Compound & Space group & System & Functional & Remark & E − E(Pm order, 46% unlike pairs) [meV atom⁻¹] \\
\hline
Ni2Fe2Co2Pd & Pm, no. 6 & Pm atomic arrangement with 42% mixed pairs & HSE & doubtful: it includes the strain energy of another functional's geometry & -10.63 \\